First-principles data

Task: estimate the r²SCAN+rVV10 result for Rb3HfSbS2 (space group Cm, no. 8).
Answer: volume of the unit cell 479.6 Å³ and number of formula units Z 2